Calculated properties

monoclinic KCr3S5 (C2/m, no. 12) by r2SCAN+rVV10 -> shear modulus G 40 GPa, Young's modulus (Y) 98 GPa
orthorhombic Ca2Pd2Bi (Immm, no. 71) by r²SCAN -> shear modulus G 21 GPa, Young's modulus (Y) 57 GPa